Computed values

| Compound | Symmetry | System | Functional | Result |
|---|---|---|---|---|
| InSc2O | R-3m, rhombohedral | at 4.5 GPa | SCAN | density of electronic states g(E) within roughly 0.2 eV on either side of the Fermi level 0.283 states/eV per atom; mean Fermi speed 5.170 10⁵ m/s |
| NbTiBiO6 | P1, triclinic | - | DFT-r2SCAN | 44 component of the elastic stiffness tensor in Voigt notation 77.7 GPa; 55 component of the elastic stiffness tensor in Voigt notation 60.7 GPa; 66 component of the elastic stiffness tensor in Voigt notation 72.6 GPa; 14 component of the elastic stiffness tensor in Voigt notation 4.0 GPa; 15 component of the elastic stiffness tensor in Voigt notation -11.5 GPa; 16 component of the elastic stiffness tensor in Voigt notation 20.4 GPa |